At the r2SCAN+rVV10 level, IMg2Sb (#164) shows a holes' distance to the next band at their edge of 0.00 eV and a limited density-of-states mass of the electrons of 1.19 mₑ.